orthorhombic CuBeI3 (C222_1, no. 20) | r2SCAN+rVV10 | E_form: -0.45 eV per atom
rhombohedral GeSbTe (R-3m, no. 166) | rev-vdW-DF2 | E_form: -0.03 eV per atom
hexagonal HgIF (P-6m2, no. 187) | r2SCAN+rVV10 | E_form: -0.78 eV per atom
cubic Li7VO4F4 (F-43m, no. 216) | DFT (r2SCAN) | E_form: -2.83 eV per atom
Zn2H4C(CO3)2 (Cm) | DFT (PBEsol) | E_form: -1.01 eV per atom
tetragonal Na3NbO4 (I-42m, no. 121) | DFT (r2SCAN) | E_form: -2.37 eV per atom
orthorhombic LaFePt4 (Cmmm, no. 65) | DFT (r2SCAN) | E_form: -0.80 eV per atom
SbS2ClF6 (Cm) | rev-vdW-DF2 | E_form: -1.51 eV per atom